* InVSe2 [P-6m2], (11-20) surface, 6.6 Å film: HISS calculated Eg 0.00 eV
* C26H24N6O4 [P-1, no. 2]: r2SCAN+rVV10 calculated Eg 2.07 eV
* rhombohedral perovskite KNbO3, -0.75% strain applied along the [1-100] axis: r2SCAN calculated Eg 2.52 eV
* Au3 Ca4 Ge1 [Pmm2, no. 25]: r2SCAN calculated Eg 0.00 eV
* clinoenstatite (MgSiO3) [P21/c]: HSE06 calculated Eg 6.72 eV; vs observed: MgSiO3 (enstatite, Pbca): band gap 8.8 eV (300 K, normal-incidence specular reflectance)
* half-Heusler ScAuSn: HSE06 calculated Eg 0.31 eV
* S3 Sn1 Te1 Zr1 [P3m1, no. 156]: r2SCAN+D3(BJ) calculated Eg 0.00 eV
* Ge1 Ti1 V1 [P4/nmm, no. 129], +1.2% [001]/[110] shear strain: r2SCAN+SOC calculated Eg 0.00 eV
* As1 Au1 [P-3m1, no. 164]: SCAN calculated Eg 0.00 eV
* Ba4 S12 Sn3 Te1 [Pm, no. 6]: HSEsol calculated Eg 1.34 eV
* F1 Se1 [P1, no. 1]: HSE06 calculated Eg 2.33 eV
* Ga3Al2N4P [R3m], +1% biaxial strain in the (10-10) plane, other dimensions held: r2SCAN+D3(BJ) calculated Eg 0.00 eV
* H4 O2 Pb2 S1 Se1 [Pc, no. 7]: rVV10 calculated Eg 0.79 eV
* ordered Sr2.5Ca1.5Co3FeO12 [P1, no. 1]: HSE06 calculated Eg 0.00 eV
* Ca2 Ni1 Rh3 [R-3m, no. 166], +2% [1-100] uniaxial strain, lateral dimensions fixed: r2SCAN+rVV10 calculated Eg 0.00 eV
* RhI2Br [C2/m]: HSE06 calculated Eg 1.78 eV
* Mg3 Si2 [P4/mbm, no. 127]: r2SCAN calculated Eg 0.00 eV
* Ca3 O12 Si1 Ta2 Zn2 [I4_1/acd, no. 142]: r2SCAN calculated Eg 4.01 eV
* Au2 Ca1 Ge2 [I4/mmm, no. 139]: r2SCAN+SOC calculated Eg 0.00 eV
* Ba2 O5 Tl2 [Pnma, no. 62]: r2SCAN calculated Eg 0.77 eV
* ordered Sn0.5SiGe1.5N4 [Pm, no. 6]: HSE06 calculated Eg 3.79 eV
* CaTi3O(PO4)3 [P21/m]: HSE06 calculated Eg 2.25 eV
* As6 In7 N1 [R3m, no. 160]: HSE06 calculated Eg 0.00 eV
* CBr4 [C2/c]: B3LYP calculated Eg 4.33 eV